First-principles data

| Compound | Symmetry | System | Functional | Remark | Result |
|---|---|---|---|---|---|
| La4Ce3NdN8 | R-3m | - | HSE06 | 4f levels left out | computed energy band gap 0.0 eV |
| rhombohedral SbI3 | - | Li in an interstitial position (Li_{i}) | r²SCAN+rVV10 with HSE06 band edges | further charges may be stable | zero-phonon line for hole capture in charge state 0 2.00 eV; relaxation energy for hole capture in charge state 0 0.69 eV; average phonon energy for hole capture in charge state 0 10 meV; Huang–Rhys factor (lower bound) for hole capture in the 0 charge state 67.7; classical barrier height Eb for nonradiative h⁺ capture at q = 0 0.62 eV; luminescence peak if a centre of charge 0 captures a hole radiatively 1.31 eV |
| Ag14Sn2Se9 | P-1 | - | r2SCAN | - | atomic volume 23 A^3/atom |
| Ag2SiSe3 | P21/c | -1.2% uniaxial strain along [010] | PET-OMat-S (machine-learned potential) | - | lowest optical phonon frequency at Γ (imaginary shown as negative) 20.17 cm⁻¹ |